Calculated properties

La₃Rh₄Si₂ (lanthanum rhodium silicide) [C2/m, monoclinic]
functional: DFT (r2SCAN)
lightness in the CIE L*a*b* color space: 78
CIE a*: 0.00
b*: 2
chroma C*: 2

amorphous 63SiO₂-37ZnO (mol%)
functional: DFT (r2SCAN)
remark: a learned potential made the glass
total dielectric constant (electronic + ionic): 6.571

AgCo₂O₄ (silver cobalt oxide) [Fd-3m, cubic]
functional: DFT (r2SCAN)
formation energy per atom: -0.96 eV per atom

Ni₆SnTe₂ (nickel tin telluride) [I4mm, tetragonal]
functional: DFT (r2SCAN)
Curie-Weiss temperature θ_CW: 28 K

In₃AlSb₄ (indium aluminum antimonide) [Amm2, orthorhombic]
functional: DFT-LDA
volume: 32.4 Å³/atom

Ca-Mg-Au compound Ca₂Mg₃Au₉ [C222, orthorhombic]
functional: DFT (r2SCAN)
bare conduction-electron plasma energy E_p: 5.00 eV
minimum unscreened plasma energy over polarizations: 4.77 eV
plasmonic quality factor −ε_1/ε_2 at 633 nm: 0.55
solar absorptivity of the opaque material: 31 %
fraction of daylight transmitted by a 10-nm-thick film: 26 %
width of the hyperbolic region: 0.00 eV

Y-Ni-Cu compound YNiCu [Pmma, orthorhombic]
functional: DFT (r2SCAN)
ρ × λ (worst axis): 17.0 ×10⁻¹⁶ Ω m²

C₄H₂₀B₂₀Te₄ [P-1, triclinic]
functional: r²SCAN+rVV10 shifted to the HSE06 gap
zero-frequency electronic refractive index: 2.04
electronic dielectric constant: 4.17
refractive index at a wavelength of 589 nm: 2.11
optical birefringence (λ → ∞): 0.238
birefringence Δn at 589 nm: 0.299
Abbe number V_d: 18